DFT results

Calculations on Mg2CoH5 (I4mm) with r2SCAN+rVV10 yield a unit cell volume (Z = 2) of 126.9 Å³. With DFT-PBEsol, we obtain for Rh3Sn4 (R-3m) a unit cell volume (hexagonal axes) of 391.1 Å³ and a number of atoms in the cell of 21. With r2SCAN+U+rVV10, we obtain for AuCrF7 (P-1) a unit cell volume (18 atoms) of 231.5 Å³ and a volume per atom of 12.86 Å³. With r2SCAN+rVV10, we obtain for HoBiTe3 (R3m) a unit cell volume (hexagonal axes) of 512.8 Å³, a number of formula units Z of 3 and a volume per atom of 34.19 Å³.